First-principles data

Formula, Symmetry, System, Functional, Remark, Result, measured
orthorhombic chromium aluminum selenide CrAlSe₃, "Cmc2₁, orthorhombic", -, LDA, -, net magnetization 0.60 μB/atom, -
monoclinic magnesium hafnium zirconium nitride Mg₂HfZrN₄, "P2/m, monoclinic", -, r²SCAN + spin-orbit coupling, -, undoped electrical conductivity over relaxation time at 900 K 0.0016 ×10¹⁸ per Ω m s, -
tetragonal iridium silicide Ir₃Si, "I4/mcm, tetragonal", -, "r²SCAN, from the Fermi surface", -, mean free-carrier plasma frequency ωpl 2.57 eV, -
LaNi3Ga4, P4/mmm, -, r2SCAN, -, lanthanum 5d density of states at the Fermi energy per eV per lanthanum atom 0.72; lanthanum 4f density of states at the Fermi energy per eV per lanthanum atom 0.091; nickel 3d density of states at the Fermi energy per eV per nickel atom 0.58; gallium 4s density of states at the Fermi energy per eV per gallium atom 0.052; gallium 4p density of states at the Fermi energy per eV per gallium atom 0.37, -
monoclinic barium titanium oxide BaTiO₃, "P2₁/m, monoclinic", -, r2SCAN, -, theoretical rate of change of the minimum vertical gap with the natural logarithm of volume 0.24 eV; bulk modulus 54.3 GPa, BaTiO3 (P4mm): bulk modulus 174 GPa
cubic lead manganese selenide Pb₃₁MnSe₃₂, "Pm-3m, cubic", -, r²SCAN+rVV10, -, ΔHf -0.67 eV/atom, -
tetragonal WNi₃Zn₂ intermetallic, "P4/mmm, tetragonal", -, r2SCAN, -, ΔHf -0.15 eV/atom, -
wurtzite BeO, "P6₃mc, hexagonal", vacancy on the Be sublattice complexed with B substituting for Be, PBE0, some electrons of B_Be–v_Be(-5) may be the host's own; B_Be–v_Be(-5) may not be converged, E(-3/-5) - E_VBM 9.67 eV, -
Li4SrCaSi2O8, Pbcm, -, r2SCAN, -, constant-volume specific heat capacity at 298 K 0.808 kJ/(kg K), -
BaCaN, R3m, -, r²SCAN+rVV10, -, real dielectric function ε1(633 nm) 7.4; imaginary relative permittivity (2nk) at 633 nm 2.1, -
Ca2NiIr3, R-3m, -, r2SCAN, -, unscreened Drude plasma frequency ħω_p 3.89 eV; minimum unscreened plasma energy over polarizations 2.84 eV; −ε1/ε2 at 633 nm 0.58; opaque-surface solar absorptance α_sol 33 %; T_lum (film thickness 10 nm) 19 %; spectral width of the hyperbolic regime 0.00 eV, -
Ca3Pt4Al4, I-43m, -, r2SCAN, -, reflectivity (450 nm) 48 %; reflectivity (550 nm) 65 %; reflectivity (633 nm) 66 %; reflectivity (650 nm) 64 %, -
HoRuGe, Pnma, -, r2SCAN, -, σ_abs/V for a small spherical nanoparticle in water at λ = 400–700 nm 14 μm²/μm³; σ_abs/V for a small spherical nanoparticle in water at λ = 700–1350 nm 5.4 μm²/μm³, -
Cu2ZnSnS4, Pmn21, "Sb on Sn's site, in the growth that favours it most", r²SCAN with HSE06 band edges, -, defect formation energy at mid-gap 0.94 eV, -
rhombohedral SrMg₂Zn₂Ga₂ intermetallic, "R-3m, rhombohedral", -, r2SCAN, -, Vzz(Sr) -0.95 ×10²¹ V/m²; EFG asymmetry parameter η at the Sr site 0.00; Sr quadrupolar coupling constant CQ (absolute value) 7.04 MHz; highest pure quadrupole resonance frequency of strontium 1.17 MHz; Vzz(Mg) 0.17 ×10²¹ V/m²; EFG asymmetry parameter η at the Mg site 0.00, -
trigonal sodium magnesium aluminum chloride NaMgAlCl₆, "P-31c, trigonal", -, r2SCAN, -, first-neighbor distance r(Al–Cl) 2.34 angstrom; first-neighbor distance r(Mg–Cl) 2.49 angstrom; first-neighbor distance r(Na–Cl) 2.83 angstrom, -
tetragonal La₃Fe₂Si₂N₃, "I4/mmm, tetragonal", -, r2SCAN, -, bulk modulus 135 GPa, -
cubic gallium aluminum antimonide GaAl₃Sb₄, "P-43m, cubic", Sb antisite on the Ga site, r²SCAN+rVV10 with HSE06 band edges, further charges may be stable, unpaired electron number in the q = +2 state 0.00; unpaired electron number in the q = +1 state 1; unpaired electron number in the q = 0 state 0.00, -
orthorhombic yttrium gallium sulfide Y₃GaS₆, "Cmc2₁, orthorhombic", -, phonons at Γ and the response to a field (r²SCAN), -, static permittivity entered in the AMSET transport calculation 12.8; effective polar phonon frequency in energy units 38 meV, -
MgAgAs-type HfNiSn, -, "B substituting for Sn, at the chemical potential limit most favorable to the defect", r²SCAN with HSE06 band edges, -, formation energy in the +1 charge state with the Fermi level at the valence band maximum 3.88 eV; formation energy in the 0 charge state with the Fermi level at the valence band maximum 3.41 eV; formation energy in the -1 charge state with the Fermi level at the valence band maximum 3.44 eV, -
Ca3Ce2UAs6, C2/m, -, r²SCAN+rVV10, -, n(Ce 5d) per atom summed over filled states 2.1; n(Ce 4f) per atom summed over filled states 1.0; DOS-weighted average of E − EF over occupied Ce 4f states -0.53 eV; n(U 6d) per atom summed over filled states 2.7; n(U 5f) per atom summed over filled states 2.8; DOS-weighted average of E − EF over occupied U 5f states -0.94 eV, -
rhombohedral thallium manganese tin fluoride Tl₄MnSnF₁₂, "R-3m, rhombohedral", at 8 gigapascals, PBEsol, -, lattice parameter a 5.644 angstrom; lattice constant c 27.51 angstrom; mass density 8.002 g/cc; mean NN distance 2.090 angstrom; minimum distance from F to its nearest neighbors 1.813 angstrom; longest center-to-vertex distance in the F coordination polyhedron 1.971 angstrom, -
monoclinic CuSc₂B₄O₁₀, "P2₁/c, monoclinic", -, r2SCAN, -, net magnetization 0.00 μB/atom, -
CuAl₂(101)/SnS(100) contact, -, -, r²SCAN+rVV10 with HSE06 band edges, this method failed a lab check: a barrier's change between two metals on one substrate, p-type barrier height 0.81 eV, -
trigonal BeSeO₄, "P3₁21, trigonal", -, r²SCAN+rVV10, -, ΔHf -1.47 eV/atom, "BeSeO4 (phase not stated): formation enthalpy -884.6 kJ/mol, or -1.528 eV/atom (single crystal, 298.15 K, solution calorimetry)"
trigonal Mg₂Rh₃Bi intermetallic, "P-3m1, trigonal", -, r2SCAN, -, worst-axis ρ0λ 21.3 ×10⁻¹⁶ Ω m², -
Y3Pt2Zn3, P-62m, -, r2SCAN, -, Vzz(Y) 7.69 ×10²¹ V/m²; EFG asymmetry parameter η at the Y site 0.42; Vzz(Zn) 5.06 ×10²¹ V/m²; EFG asymmetry parameter η at the Zn site 0.59; Zn quadrupolar coupling constant CQ (absolute value) 14.9 MHz; highest pure quadrupole resonance frequency of zinc 4.23 MHz, -
monoclinic cesium mercury iodide Cs₂Hg₃I₈, "Cm, monoclinic", -, HSEsol, -, theoretical Eg 2.67 eV, -
monoclinic C₁₅H₉NO₆, "P2₁/m, monoclinic", -, r²SCAN+rVV10, -, n(C 2p) per atom summed over filled states 2.6; occupied C 2p band centre relative to the VBM -5.37 eV; n(H 1s) per atom summed over filled states 0.6; occupied H 1s band centre relative to the VBM -6.44 eV; n(O 2p) per atom summed over filled states 4.4; occupied O 2p band centre relative to the VBM -4.43 eV, -
"crystalline Hf₃TaC₄ gate electrode on a-Al₂O₃, interfacial oxygen 2 nm⁻²", -, -, r²SCAN with HSE06 band edges, a learned potential made the glass; doubtful, p-type barrier height 2.933 eV, -
tetragonal Mg₂Rh₅SiB₂, "P4/mbm, tetragonal", -, r2SCAN, -, 11 component of the elastic stiffness tensor in Voigt notation 356 GPa; 12 component of the elastic stiffness tensor in Voigt notation 164 GPa; 13 component of the elastic stiffness tensor in Voigt notation 123 GPa; 33 component of the elastic stiffness tensor in Voigt notation 441 GPa; 44 component of the elastic stiffness tensor in Voigt notation 92.9 GPa; 66 component of the elastic stiffness tensor in Voigt notation 111 GPa, -
Na2Zn3F8, C2/m, -, r2SCAN, -, Vzz(Na) -0.41 ×10²¹ V/m²; EFG asymmetry parameter η at the Na site 0.04; Na quadrupolar coupling constant CQ (absolute value) 1.04 MHz; highest pure quadrupole resonance frequency of sodium 0.519 MHz, -